Computed values

compound & symmetry & theory & magnetization M [μ_B/atom] & measured \\
\hline
TiS & P$\bar{6}$m2 & LDA & 0.00 & - \\
PtNi$_3$ & R$\bar{3}$m & BEEF-vdW & 0.57 & Ni0.75Pt0.25 (alloy): saturation moment per atom 0.44 μB \\